DFT results

Task: estimate the DFT-r2SCAN result for TbAsO4 (terbium orthoarsenate) (No. 141).
Answer: single-crystal elastic constant C11 260 GPa, single-crystal elastic constant C12 42.3 GPa, single-crystal elastic constant C13 96.1 GPa, single-crystal elastic constant C33 330 GPa, single-crystal elastic constant C44 64.3 GPa and single-crystal elastic constant C66 19.0 GPa

Task: estimate the DFT-r2SCAN result for YMnFe intermetallic (No. 74).
Answer: 4d-projected electron count per Y site in the occupied bands 2.4, occupied Y 4d band centre relative to E_F -1.70 eV, 3d-projected electron count per Mn site in the occupied bands 5.5, occupied Mn 3d band centre relative to E_F -3.02 eV, 3d-projected electron count per Fe site in the occupied bands 6.7 and occupied Fe 3d band centre relative to E_F -2.45 eV

Task: estimate the DFT-r2SCAN result for La2NiAu3 (Pmm2).
Answer: bandwidth of hyperbolic dispersion 0.00 eV and mean imaginary dielectric constant ε₂ due to interband transitions at wavelengths of 800 to 2500 nm 31

Task: estimate the DFT-PBEsol result for VGeSi (No. 107).
Answer: calculated density 6.270 g/cm^3, average nearest-neighbor distance ⟨d_NN⟩ 2.578 Å, unit-cell parameter a 3.176 Å, cell length c 7.962 Å and average V-site bond length (10 nearest neighbors) 2.611 Å

Task: estimate the r²SCAN+rVV10 result for Na5Ce3Se8 (sodium cerium selenide) (No. 166).
Answer: orbital-resolved DOS at E_F for Ce 5d (eV⁻¹ per Ce atom) 0.006, orbital-resolved DOS at E_F for Ce 4f (eV⁻¹ per Ce atom) 4.87 and orbital-resolved DOS at E_F for Se 4p (eV⁻¹ per Se atom) 0.005

Task: estimate the r²SCAN, against HSE06's band edges result for an interstitial chlorine atom in LaY3O6 (lanthanum yttrium oxide) (No. 206).
Answer: E_C − E_D 3.99 eV, acceptor ionization energy 1.49 eV and energy separation between the deepest defect level and the nearest band edge 1.49 eV

Q: What does r²SCAN+rVV10 give for the (114) facet of La5Ga2Bi intermetallic (No. 140)?
A: The surface energy σ is 0.94 J/m2.

Task: estimate the DFT-HSE06 result for CoGa2Se4 (cobalt gallium selenide) (No. 82).
Answer: computed lowest direct bandgap 2.73 eV